Computed values

r²SCAN with HSE06 band edges predicts that a substitutional strontium impurity at the silver site in chalcopyrite AgAlS2 (remark: further charges may be stable) has a (0/+) defect level above the top of the valence band of 3.10 eV and a donor ionization energy (0/+) of 0.06 eV. r²SCAN+rVV10 with HSE06 band edges gives an antimony-on-indium antisite defect in InAl2Sb3 (Cc, No. 9) (optimal growth conditions for forming the defect) (remark: further charges may be stable) a formation energy at the VBM for charge state +2 of 0.48 eV, a formation energy at the VBM for charge state +1 of 0.84 eV and a formation energy at the VBM for charge state 0 of 1.59 eV. r²SCAN gives a vacancy–yttrium defect pair (V_N–Y_Al) in 2H-AlN a (2+/3+) defect level above the top of the valence band of 0.23 eV, a (+/2+) defect level above the top of the valence band of 0.75 eV, a (0/+) defect level above the top of the valence band of 3.15 eV, an acceptor ionization energy (-/0) of 3.75 eV and a (2-/-) defect level above the top of the valence band of 4.63 eV. r²SCAN predicts that Ba3Au2 (R-3, No. 148) has a nearest-neighbour bond length d(Ba–Au) of 3.35 Å.